First-principles data

formula  symmetry  theory  result
CuScSe2  No. 122  PET-OMat-S (machine-learned potential)  unit cell volume (16 atoms) 394.3 Å³
CaAlGe  No. 187  DFT (r2SCAN)  unit cell volume 68.50 Å³; number of formula units Z 1; volume per atom 22.83 Å³
CsH  No. 221  SevenNet-0 (machine-learned potential)  cell volume V 56.93 Å³; number of formula units Z 1
Zr2HgAl  No. 123  PET-OMat-S (machine-learned potential)  volume of the conventional unit cell (4 atoms) 81.59 Å³; volume per atom 20.40 Å³
FeRh4Si2  No. 166  DFT (r2SCAN)  conventional cell volume (hexagonal axes, Z = 3) 286.2 Å³
In2PBi  No. 160  PET-OMat-S (machine-learned potential)  unit-cell volume (hexagonal axes, Z = 3) 395.9 Å³; volume per atom 32.99 Å³
PbGe3  No. 160  PET-MAD-S 1.6 (machine-learned potential)  unit cell volume (hexagonal axes, Z = 6) 663.4 Å³; volume per atom 27.64 Å³
YGe3  No. 63  DFT (r2SCAN)  volume of the conventional unit cell 330.8 Å³; number of formula units Z 4
Ga3PAsSb  C222  PET-OMat-S (machine-learned potential)  cell volume (Z = 4) 593.8 Å³
Ni3TeO6  No. 146  MACE-MPA-0 (machine-learned potential)  conventional cell volume (hexagonal axes, 30 atoms) 322.2 Å³
Cs2SiO2(OH)2  No. 2  DFT (r2SCAN)  unit cell volume (Z = 2) 305.3 Å³; volume per atom 16.96 Å³
Ga2Al2SbAs3  No. 42  PET-OMat-S (machine-learned potential)  cell volume 805.8 Å³; number of formula units Z 4
C5H8BrIN2OS  P-1  HSE06+D3(BJ)  unit cell volume (Z = 2) 489.7 Å³
zinc-blende MgS  -  DFT-LDA  unit cell volume (8 atoms) 179.3 Å³
CaNiGe  P4/nmm  DFT-LDA  volume of the unit cell (6 atoms) 108.1 Å³; volume per atom 18.01 Å³
Ta3Ru  No. 225  DFT (r2SCAN)  cell volume 265.8 Å³; number of formula units Z 4
LiCoN  No. 31  mBEEF  cell volume V (Z = 2) 54.56 Å³
TiVGe2  No. 47  DFT (PBE)  unit-cell volume (4 atoms) 61.56 Å³; volume per atom 15.39 Å³
CsNO2  No. 152  DFT-LDA  cell volume V (Z = 3) 212.1 Å³
MoVB4  P6/mmm  DFT (PBEsol)  unit-cell volume (6 atoms) 48.82 Å³; volume per atom 8.137 Å³
Cr3Si-type V3Ge  -  DFT (r2SCAN)  unit cell volume (8 atoms) 106.5 Å³
Hg  No. 191  PET-OMat-S (machine-learned potential)  volume of the conventional unit cell (3 atoms) 95.96 Å³; volume per atom 31.99 Å³
Al5As4Bi  I-4  DFT (PBEsol)  cell volume 488.8 Å³; number of atoms in the cell 20
LiNaAl2S4  I-4  WC  cell volume V 341.1 Å³; number of formula units Z 2; volume per atom 21.32 Å³
LuCo3B2  No. 191  HSEsol  volume of the unit cell 61.56 Å³; number of atoms in the cell 6; volume per atom 10.26 Å³
In4GaP5  C2  hybrid DFT (HSE06)  cell volume V 980.8 Å³; number of formula units Z 4; volume per atom 24.52 Å³
Bi2GaSe4Cl  No. 12  r²SCAN+rVV10  volume of the conventional unit cell 402.1 Å³; number of atoms in the cell 16
YAg  Pnma  DFT (r2SCAN)  volume of the conventional unit cell 197.6 Å³; number of atoms in the cell 8
MnFeI4  No. 112  r²SCAN+U+rVV10  unit cell volume (12 atoms) 455.8 Å³
Li2CdF6  Fm-3m  DFT (PBEsol)  conventional cell volume (Z = 4) 469.5 Å³
YAlO3  No. 167  SevenNet-0 (machine-learned potential)  cell volume (hexagonal axes, Z = 6) 312.3 Å³
Rh4CoNi4  No. 139  PET-OMat-S (machine-learned potential)  unit cell volume 222.5 Å³; number of formula units Z 2